With DFT (r2SCAN), we obtain for HoErO2Se (P21/m, No. 11) an average electron effective mass of 0.77 mₑ.
Calculations on Sm2Co7B3 (P6/mmm, No. 191) with DFT (r2SCAN) yield a net magnetic moment excluding 4f moments of 5.54 μB per formula unit and a magnetization μ₀M without 4f moments of 0.46 T.
With hybrid DFT (HSE06), we obtain for a Si-on-N antisite paired with a H interstitial (Si_{N}–H_{i}) in beta-Si3N4 an E_b for Fermi energy at the valence band edge (positive means attraction) of -0.89 eV, an E_b for Fermi energy at mid-gap (positive means attraction) of 1.55 eV, an E_b for Fermi energy at the conduction band edge (positive means attraction) of -0.07 eV and an E_b for neutral defects (positive means attraction) of 3.41 eV.
With DFT (LDA), we obtain for MoPt3S8 (C2/m) (on the lattice of MoPt3Se8) a calculated E_gap of 0.00 eV.
With hybrid DFT (HSE06), we obtain for a Ho dopant on a Ba site (Ho_{Ba}) in BaTi2F10 (C2/c, No. 15) (remark: further charges may be stable; 4f levels left out) a (0/+) thermodynamic transition level above the valence band edge of 5.07 eV and a (0/+) thermodynamic transition level below the conduction band edge of 1.13 eV.
Calculations on marinite Li2Mn(SO4)2 with r²SCAN+U yield a dE_g/dP of -8.7 meV/GPa, a calculated band gap volume deformation potential of 0.41 eV, a calculated volume deformation potential of the minimum direct band gap of -0.04 eV, a logarithmic volume derivative of the magnetic moment of 0.01 and a bulk modulus (K) of 47.8 GPa.
Calculations on WFe5 (P4/mmm, No. 123) with DFT (r2SCAN) yield a ρλ along the worst axis of 11.2 ×10⁻¹⁶ Ω m² and a transport spin polarization P_t of 20 %.
With DFT (r2SCAN), we obtain for Fe2Pt3Ag (P4/mmm) a net magnetization of 0.99 T and a spin polarization ratio at the Fermi level of -56 %.
With hybrid DFT (HSE06), we obtain for YbCoO3 (Pnma) a largest sphere-integrated Yb moment magnitude of 0.99 Bohr magnetons.
Calculations on AgCuPdO4 (Imma, No. 74) with DFT (r2SCAN) yield a ρ of 6.86 g/cm3.
Calculations on CuS2O7 (P-1) with r²SCAN+U yield a magnetization M of 0.00 μB/atom.
With DFT (r2SCAN), we obtain for Ba7Nb6O21 (R-3m) a Bader partial charge averaged over Ba sites of 1.60 e, a Bader partial charge averaged over Nb sites of 2.68 e and a Bader partial charge averaged over O sites of -1.30 e.